Computed values

HSE predicts that a two-dimensional structure of Cu2CrS4 has an electron affinity of 4.71 eV.
r²SCAN gives the (100) surface of CoZr2S4 (space group Cm) (ending in 4 S over 4 Zr, 4 S and Co, from the bulk band edges) a surface electron affinity of 5.49 eV.
r²SCAN predicts that the (110) surface of CdZnGe2P4 (space group I-4) (ending in P over ZnGe, from the bulk band edges) has a surface electron affinity of 4.16 eV.
r²SCAN gives the (001) surface of BaMg2O3 (space group Immm) (ending in BaO over Mg, from the bulk band edges) a surface electron affinity of -0.37 eV.